Compound; Space group; Theory; Result
Sn2InSbTe5; Cmc21; rVV10; "unit-cell volume 1241 Å³; number of atoms in the cell 36"
CsAc2(IO6)(O2); P2/m; r2SCAN meta-GGA; "unit-cell volume (Z = 1) 198.1 Å³; volume per atom 16.51 Å³"
orthorhombic Sc3Se4; Cmmm; r2SCAN meta-GGA; "unit cell volume (14 atoms) 318.6 Å³; volume per atom 22.76 Å³"
tetragonal lead oxymolybdate; I4mm; AM05; "volume of the conventional unit cell 299.5 Å³; number of atoms in the cell 16; volume per atom 18.72 Å³"
hexagonal LaMgNi; P-62m; r2SCAN meta-GGA; unit cell volume (9 atoms) 199.8 Å³
orthorhombic cyclooctasulfur oxide; Pca21; r2SCAN meta-GGA; "unit-cell volume 922.0 Å³; number of formula units Z 4"
SnZn3O4; P3m1; MACE-MPA-0 (machine-learned potential); volume of the unit cell (8 atoms) 110.6 Å³
rhombohedral ordered Ga0.5In0.5S0.5Se0.5; R3m; DFT (PBEsol); "conventional cell volume (hexagonal axes) 254.5 Å³; number of atoms in the cell 12; volume per atom 21.21 Å³"